Calculated properties

trigonal HfMgCu2Se4 (P-3m1) by MACE-MPA-0 (machine-learned potential) -> conventional cell volume (8 atoms) 196.8 Å³, volume per atom 24.60 Å³
tetragonal HfSr2Se4 (I4/mmm) by PET-MAD-S 1.6 (machine-learned potential) -> conventional cell volume (14 atoms) 409.8 Å³, volume per atom 29.27 Å³
AgHg2AlSe4 (I-42m) by r2SCAN -> conventional cell volume (Z = 2) 431.5 Å³, volume per atom 26.97 Å³
tetragonal Ba2SbTaO6 (P4/mmm) by r2SCAN -> conventional cell volume (Z = 1) 150.8 Å³, volume per atom 15.08 Å³